Computed values

| Formula | Space group | System | Functional | Result |
|---|---|---|---|---|
| PdAg3Cl6F2 | C2/m | - | r²SCAN | fluorine site moment 0.09 Bohr magnetons |
| yttrium oxyorthogermanate (Y2GeO5) | P21/c | at 600 K | r²SCAN | cutoff frequency for 50% of the phonon heat transport 60 1/cm; cutoff frequency for 90% of the phonon heat transport 184 1/cm |